When orthorhombic MoFe5Pt6 (Immm, no. 71) is calculated with r2SCAN meta-GGA, the states at the Fermi level is 0.55 per eV per atom.
We ran r2SCAN+rVV10 shifted to the HSE06 gap on hexagonal K3Bi (P6_3/mmc, no. 194) and found that its calculated onset above band gap is 0.08 eV, its onset of direct absorption at 10 per μm is 1.77 eV, its direct absorption at 589 nm is 37 per μm and its efficiency of an ideal solar cell 0.5 μm thick by direct absorption is 15.6 %.
When P substituting for Te in La3Te2S (P-3m1) (1 in 8) is calculated with r2SCAN meta-GGA, the substitution energy is -0.26 eV.
We ran r2SCAN meta-GGA on tetragonal CsRbAu2H6 (I-4m2, no. 119) and found that its hole mass (harmonic mean over directions) is 0.529 m_e, its highest zone-centre vibration of the computed cell is 2022 cm⁻¹ and its energy of mixing from CsAuH3 and RbAuH3 in the I4/mmm structure is 4.792 meV/atom.
We ran r2SCAN meta-GGA on the (10-10) surface of trigonal Ga2Al4O9 (P-3c1, no. 165) (O termination above Al2O2) and found that its surface energy is 2.20 J/m2.
When orthorhombic Sc3Fe4Si4 (Immm, no. 71) is calculated with r2SCAN meta-GGA, the net moment is 0.00 μB/atom.
We ran r2SCAN+rVV10 on the (101) surface of tetragonal Al2GeTe (I-42d, no. 122) (half a layer of Al termination above Te, from the bulk band edges) and found that its surface ionization energy is 4.93 eV.
We ran r2SCAN meta-GGA on rhombohedral Cr2O3 (R-3c, no. 167) and found that its energy of formation is -2.44 eV/atom. As measured, Cr2O3 (R-3c) has a formation enthalpy of -1140 kJ/mol (trigonal, 298 K).